DFT results

Hf3Ta4N7 (C2/m); HISS; unit cell volume (Z = 2): 308.1 Å³
pyrite-type SnO2 (Pa-3); DFT-HSE06; unit-cell volume: 131.6 Å³; number of atoms in the cell: 12; volume per atom: 10.97 Å³
Y4PtZn (F-43m); DFT-r2SCAN; unit cell volume: 2474 Å³; number of formula units Z: 16; volume per atom: 25.77 Å³
CuO (Fm-3m); SevenNet-l3i5 (machine-learned potential); unit cell volume (Z = 4): 76.06 Å³; volume per atom: 9.508 Å³
Cs2AgAuF6 (I4/mmm); r²SCAN+rVV10; volume of the unit cell (Z = 2): 369.2 Å³; volume per atom: 18.46 Å³
RuPtAgAl3 (Amm2); DFT-r2SCAN; unit cell volume (Z = 2): 177.4 Å³
Sc2Hf5O13 (P1); DFT-r2SCAN; conventional cell volume: 226.6 Å³; number of formula units Z: 1; volume per atom: 11.33 Å³
YMn8Fe4 (I4/mmm); DFT-PBE; volume of the unit cell (26 atoms): 325.8 Å³
Cs2Mg3GeAs4 (C222); r²SCAN+rVV10; unit cell volume: 566.6 Å³; number of formula units Z: 2
BaNiS3 (P63/mmc); DFT (LDA); cell volume V (Z = 2): 198.3 Å³
Li2LaS3 (P-3m1); DFT-r2SCAN; unit cell volume: 126.1 Å³; number of atoms in the cell: 6
InGaNSb (P3m1); PBE+D4; unit cell volume (Z = 1): 87.46 Å³
Zr4O (Pm-3m); DFT-r2SCAN; volume of the unit cell: 94.18 Å³; number of atoms in the cell: 5; volume per atom: 18.84 Å³
BaAuFeF6 (C2); DFT-r2SCAN (remark: doubtful: two programs disagree under PBEsol); volume of the unit cell (Z = 2): 310.5 Å³; volume per atom: 17.25 Å³
BaCaTi2N4 (P4/nmm); DFT-r2SCAN; volume of the conventional unit cell (16 atoms): 236.2 Å³
Sc6MoO12 (R-3); r²SCANh; cell volume V (hexagonal axes): 640.1 Å³; number of formula units Z: 3